First-principles data

r²SCAN+rVV10 run on V₂SiSe₅ (space group No. 2) finished: volume of the conventional unit cell (64 atoms) = 1471 Å³, volume per atom = 22.98 Å³
PBEsol run on Pt₃BiSb₂ (space group No. 63) finished: conventional cell volume = 510.7 Å³, number of atoms in the cell = 24, volume per atom = 21.28 Å³